First-principles data

Zr3FeSi3 in C2/m, monoclinic was studied in r2SCAN, where its energy above the convex hull equals 9 meV per atom, its atomisation energy per atom equals 5.96 eV per atom, its density of states at the Fermi level equals 0.42 per eV per atom, its bare Sommerfeld coefficient equals 6.86 mJ/(mol K²) and its mass per unit volume equals 5.88 g cm⁻³.
Within r2SCAN, Y2NiIr4Ga3 in P-4m2, tetragonal is found to have an energy above the convex hull of 80 meV per atom, an atomisation energy per atom of 5.67 eV per atom, a density of states at the Fermi level of 0.53 per eV per atom, a bare Sommerfeld coefficient of 12.6 mJ/(mol K²), a mass per unit volume of 11.59 g cm⁻³ and a heat of formation with spin-orbit effects included of -0.670 eV per atom.
Within r2SCAN, CaPtBi in P6_3mc, hexagonal is found to have an energy above the convex hull of 58 meV per atom, an atomisation energy per atom of 4.16 eV per atom, a density of states at the Fermi level of 0.71 per eV per atom, a bare Sommerfeld coefficient of 5.04 mJ/(mol K²), a mass per unit volume of 10.25 g cm⁻³ and a heat of formation with spin-orbit effects included of -0.749 eV per atom.
ScNi3B2 in Imma, orthorhombic was studied in r2SCAN, where its energy above the convex hull equals 0.0 meV per atom, its atomisation energy per atom equals 5.62 eV per atom, its density of states at the Fermi level equals 0.55 per eV per atom, its bare Sommerfeld coefficient equals 7.80 mJ/(mol K²) and its mass per unit volume equals 6.62 g cm⁻³.